Formula	Symmetry	Functional	Result
AgAl₃Fe₂	P4/mmm, no. 123	MACE-MPA-0 (machine-learned potential)	unit cell volume (Z = 1) 78.46 Å³; volume per atom 13.08 Å³
TiWCN	P3m1	PET-MAD-S 1.6 (machine-learned potential)	unit cell volume 40.79 Å³; number of atoms in the cell 4; volume per atom 10.20 Å³